Simulation summary

Within r2SCAN+rVV10, amorphous Si50N34H16 at 2.310 g/cm³ (remark: a learned potential made the glass) is found to have a pressure of -1.6 GPa. Within r2SCAN+rVV10, amorphous C57H43 at 1.752 g/cm³ (remark: a learned potential made the glass) is found to have a pressure of 5.9 GPa.